DFT results

Ca3CoIrO6 (C2/c) by r²SCAN+U → average atomic basin volume of calcium from Bader analysis 11.4 Å^3, average atomic basin volume of cobalt from Bader analysis 10.5 Å^3, average atomic basin volume of iridium from Bader analysis 11.4 Å^3, average atomic basin volume of oxygen from Bader analysis 12.7 Å^3
Na2ZnAlF7 weberite by r²SCAN → energy above the ground-state hull 7 meV/atom, cohesive energy 4.45 eV/atom, ρ_calc 3.44 g/cm³
Pmmn RuB2(110) on Fm-3m Fe3Al(100) by r²SCAN+rVV10 → work of separation 4.18 J/m^2, shortest film–substrate distance 2.02 Å, work function difference (film minus the substrate) 1.35 eV
Ta4CrRu3 (P4/mmm) by r²SCAN → net spin moment with SOC 0.47 μB per formula unit
α-TiNI (Pmmn), Ti vacancy by r²SCAN+rVV10 with HSE06 band edges (remark: further charges may be stable) → transition level ε(+2/-2) measured from the VBM 0.09 eV, transition level ε(+2/-2) measured down from the CBM 0.46 eV, transition level ε(-2/-3) measured from the VBM 0.12 eV, transition level ε(-2/-3) measured down from the CBM 0.43 eV
Ba3W2O9 (R-3m) by TASK → calculated band gap 3.6 eV
Rb2NaNpS4 (P2/m) by r²SCAN+rVV10 → hole effective mass along b 1.2 m_0
Ti2Cr (Cmcm), -0.5% biaxial strain in the (001) plane by SOGGA → calculated band gap 0.0 eV
ilmenite-type LiNbO3 (R-3) by HSE06+BSE → binding energy E_bind of the lowest momentum-direct exciton 1.007 eV, lowest bright exciton energy 4.625 eV, n(589 nm) with excitonic effects 2.198 [measured: LiNbO3 (trigonal, R3c): refractive index = 2.286 (at 633 nm)]
LuY7O12 (I212121) by r²SCAN → powder d_eff 0.12 pm/V, largest second-harmonic generation d coefficient for all-parallel polarisations 0.16 pm/V, Miller δ 0.006 pm/V
LiSrIn4 (Immm), (112) surface by r²SCAN → surface energy σ 0.7 J/m^2
Hg3(SO4)2(OH)2·H2O (C2/c) by r²SCAN+rVV10 → calculated minimum direct band gap with spin-orbit coupling 2.35 eV
La3PAs2 (Immm) by HSE06 (remark: doubtful: the gap is so narrow that the bands may be crossed or inverted) → calculated lowest direct bandgap 0.475 eV
CoMgIn3 (Pm-3m) by PET-OMat-S (machine-learned potential) (remark: doubtful: the cell and its end members may not have kept one structure) → ΔH_mix relative to CoIn4 (Pm-3m) and CoMg4 (Pm-3m) -29.07 meV/atom
ThCu2Sn2 (P4/nmm) by r²SCAN → Vzz(Th) 10.3 ×10²¹ V/m², electric field gradient asymmetry η at the thorium nucleus 0.00, Th quadrupolar coupling magnitude 773 MHz, highest pure quadrupole resonance frequency of thorium 232 MHz
Pb4O2SCl2 (C2/m) by r²SCAN+rVV10 → in-plane electron mass 0.29 m_0, electron density-of-states effective mass 0.31 m_0, effective density of states for electrons at T = 300 K 4.2e+18 cm^-3, energy separation to the next conduction band 1.08 eV, effective mass of holes 0.80 m_0, effective hole mass in the layer plane 0.92 m_0
La2O2Te(103)/NaLuS2(10-14) interface, lattice match 2 by r²SCAN+rVV10 → work of separation 0.933 J/m^2, shortest film–substrate distance 2.09 Å, interface dipole -0.268 eV
CdZn3TeS3 (Amm2) by GGA-PBEsol → formation energy -0.6 eV/atom
La4CuGe8 (Pmm2) by r²SCAN → DOS at the Fermi level 0.38 per eV per atom
RbAgMnBr6 (P312) by r²SCAN+U+rVV10 → average atomic basin volume of rubidium from Bader analysis 29.7 Å^3, average atomic basin volume of silver from Bader analysis 16.6 Å^3, average atomic basin volume of manganese from Bader analysis 11.7 Å^3, average atomic basin volume of bromine from Bader analysis 38.6 Å^3
tetragonal LaOF (P4/nmm), Cl on O's site, in the growth that favours it most by r²SCAN with HSE06 band edges → formation energy in the +1 charge state with the Fermi level at the valence band maximum -2.33 eV, formation energy in the 0 charge state with the Fermi level at the valence band maximum 2.94 eV, formation energy in the -1 charge state with the Fermi level at the valence band maximum 8.46 eV
C12H16Cl2N4Ni (P2_1/c) by r²SCAN+rVV10 → N 2p electron count per atom (filled states) 4.1, N 2p-band center vs. VBM (occupied states) -6.37 eV, H 1s electron count per atom (filled states) 0.6, H 1s-band center vs. VBM (occupied states) -7.14 eV, Ni 3d electron count per atom (filled states) 8.3, Ni 3d-band center vs. VBM (occupied states) -1.65 eV
LiLa4NiO8(110) slab (Cmmm) by r²SCAN → valence band maximum below the vacuum level 3.4 eV
Cd4S3Te (Amm2) by r²SCAN+D3(BJ)+SOC → volume per atom 27 Å³/atom